Calculations on the neutral point defect Na_{S} in Na₂SO₃ (sodium sulphite) (P3̄, No. 147) (36-atom supercell, elemental reference states) with DFT (LDA) (remark: doubtful: it includes the strain energy of another functional's geometry) yield an E_f of 6.55 eV. Calculations on the neutral point defect V_{Nb} in NbFe₆Ge₆ (P6/mmm, No. 191) (niobium-rich environment) with DFT-r2SCAN yield an E_f of 1.47 eV. With DFT-PBEsol, we obtain for the neutral point defect Oᵢ in K₃CoN₆O₁₂ (Fm3̄, No. 202) (44-atom supercell, elemental reference states) an E_f of -0.04 eV. With DFT-HSE06, we obtain for a neutral Cr-on-Mo antisite (site 2 of 2) in Mo2CrRuN4 (P3m1) (32-atom cell, from the pure elements) (remark: doubtful: it includes the strain energy of another functional's geometry) an E_f of 1.11 eV.